Simulation summary

Formula  Symmetry  Case  Theory  Remark  Result
Sn3Ge5SeTe7  P1  S-on-Te substitution (site 2 of 7), 1 in 14  HSE06  -  computed largest spacing between adjacent energy levels near the Fermi level 0.498 eV; computed HOMO-LUMO gap 0.498 eV
Ba3Pd2ScO9  P-3m1  -  r2SCAN  -  formation energy -2.10 eV/atom
Zr3Ni4Bi2Sb2  Fmm2  neutral missing Zr atom (site 1 of 2), 33-atom cell, from the pure elements  r²SCAN+SOC  -  formation energy 4.00 eV
ZrTaAs2  P-6m2  -  PBEsol  -  min. optical phonon freq. at Γ (imag. as negative) 84.01 cm-1
Ga5P2As3  C2  -  LDA  doubtful: it includes the strain energy of another functional's geometry  formation energy -0.34 eV/atom
CuGaICl3  P1  -  r²SCAN+rVV10 shifted to the HSE06 gap  -  principal refractive index at 589 nm (axis inclined 37° to c) 1.89; n(589 nm) at 23° from the a axis 1.91; principal refractive index at 589 nm (54° from b) 2.01
CdPtF6  R-3  hole carriers  r²SCAN+SOC  The holes are so heavy that they may hop rather than move in bands, which the calculation assumes  absolute Seebeck coefficient S(T = 900 K) at doping level N = 1e+18 cm⁻³ 846 μV K⁻¹; absolute Seebeck coefficient S(T = 900 K) at doping level N = 1e+19 cm⁻³ 648 μV K⁻¹; absolute Seebeck coefficient S(T = 900 K) at doping level N = 1e+20 cm⁻³ 449 μV K⁻¹; absolute Seebeck coefficient S(T = 900 K) at doping level N = 1e+21 cm⁻³ 246 μV K⁻¹
HgCdSSe  P6_3mc  on the lattice of HgZnSSe  r2SCAN  without LO-TO splitting  maximum zone-center phonon frequency (no LO-TO splitting) 325 cm-1
Rh5ZnIn4  P4/mmm  -  r2SCAN  -  elastic tensor component C11 249 GPa; elastic tensor component C12 139 GPa; elastic tensor component C13 143 GPa; elastic tensor component C33 244 GPa; elastic tensor component C44 89.2 GPa; elastic tensor component C66 92.4 GPa
FrTl4Cl5  Immm  -  r²SCAN+rVV10  -  average Fr Bader charge 0.86 e; average Tl Bader charge 0.73 e; average Cl Bader charge -0.76 e
YPtSi3  I4mm  -  r2SCAN  -  ε2^inter(0.5 eV) 66; ε2^inter(0.75 eV) 27; ε2^inter(1 eV) 21; ε2^inter(1.25 eV) 22; ε2^inter(1.5 eV) 27; ε2^inter(2 eV) 23
PtCo3Si4  R3  -  PBEsol  -  K0 234 GPa
Ba6Pd2As  C2/m  -  r²SCAN+rVV10  -  elastic tensor component C44 6.0 GPa; elastic tensor component C55 7.0 GPa; elastic tensor component C66 4.4 GPa; elastic tensor component C15 -1.3 GPa; elastic tensor component C25 2.3 GPa; elastic tensor component C35 5.9 GPa
MgHg2CdTe4  I-42m  Al-on-Mg substitution, in the growth that favours it most  r²SCAN+rVV10 with HSE06 band edges  -  energy of formation for net charge +1 with the electron chemical potential at the VBM -0.67 eV; energy of formation for net charge 0 with the electron chemical potential at the VBM 0.44 eV
ZnH2C4O4  C2/c  hole carriers  r²SCAN+SOC  The holes are so heavy that they may hop rather than move in bands, which the calculation assumes  absolute Seebeck coefficient S(T = 900 K) at doping level N = 1e+18 cm⁻³ 882 μV K⁻¹; absolute Seebeck coefficient S(T = 900 K) at doping level N = 1e+19 cm⁻³ 684 μV K⁻¹; absolute Seebeck coefficient S(T = 900 K) at doping level N = 1e+20 cm⁻³ 485 μV K⁻¹; absolute Seebeck coefficient S(T = 900 K) at doping level N = 1e+21 cm⁻³ 287 μV K⁻¹
Nd6U12Pt23  P-3  -  r2SCAN  4f moments left out  total magnetic moment per atom 0.77 Bohr magnetons per atom